We ran GGA-PBEsol on spinel tin(IV) nitride (space group #227) and found that its unit cell volume is 734.9 Å³ and its number of formula units Z is 8.

When La₂Pd₆Ga (space group #12) is calculated with GGA-PBEsol, the cell volume (Z = 2) is 332.4 Å³ and the volume per atom is 18.47 Å³.

When zinc(II) sulfide (space group #194) is calculated with MACE-MPA-0 (machine-learned potential), the unit cell volume is 66.55 Å³ and the number of atoms in the cell is 4.

We ran r²SCAN on Ti4TaFe5 (space group P4/mmm) (remark: doubtful) and found that its cell volume V (Z = 1) is 131.4 Å³ and its volume per atom is 13.14 Å³.

We ran revTPSS on Fe2InSe2 (space group I4/mmm) and found that its volume of the unit cell is 191.4 Å³ and its number of atoms in the cell is 10.

When Sc₃NiGa₃Si₂ (space group #189) is calculated with PET-OMat-S (machine-learned potential), the unit cell volume (9 atoms) is 149.2 Å³.

We ran PET-MAD-S 1.6 (machine-learned potential) on ordered Mg₀.₅Zn₀.₅O (space group #186) and found that its cell volume is 94.52 Å³ and its number of atoms in the cell is 8.

We ran r²SCAN on Pb3Sn2SeTe4 (space group R-3m) and found that its conventional cell volume (hexagonal axes, Z = 3) is 982.1 Å³ and its volume per atom is 32.74 Å³.

We ran r2SCAN+rVV10 on In₂SiTe (space group #122) and found that its volume of the conventional unit cell (16 atoms) is 503.7 Å³.

When V₂Co₂RhPt (space group #6) is calculated with optPBE-vdW, the unit cell volume (6 atoms) is 76.99 Å³.

We ran PET-OMat-S (machine-learned potential) on TiOH₂ (space group #123) and found that its volume of the conventional unit cell (4 atoms) is 50.15 Å³ and its volume per atom is 12.54 Å³.

We ran AM05 on TaZn₂Si (space group #123) and found that its unit cell volume (Z = 1) is 57.13 Å³.